CBrN (Imm2); r²SCAN+D3(BJ); cell volume V (6 atoms) 144.7 Å³